Computed values

r2SCAN+rVV10 with HSE06 band edges gives R-3m NaScO2(10-14) on P4mm BaTiO3(100) a hole barrier from NaScO₂ into BaTiO₃ of -0.121 eV and an electron barrier from BaTiO₃ into NaScO₂ of 2.38 eV.

r2SCAN+rVV10 with HSE06 band edges gives P6₃/mmc TlInS₂(0001) with a R3̄m YOF(0001) overlayer a hole barrier from YOF into TlInS₂ of -3.30 eV and an electron barrier from TlInS₂ into YOF of 2.58 eV.

r2SCAN+rVV10 with HSE06 band edges gives I4/mmm SnF₄(001) with a Pn3̄m SiC₂N₄(100) overlayer a hole barrier from SiC₂N₄ into SnF₄ of 3.33 eV and an electron barrier from SnF₄ into SiC₂N₄ of 3.35 eV.

r2SCAN+rVV10 with HSE06 band edges gives P4₂/nmc HfO₂(100) with a P3₁21 GeO₂(101̄1) overlayer a hole barrier from GeO₂ into HfO₂ of -0.896 eV and an electron barrier from HfO₂ into GeO₂ of -1.77 eV.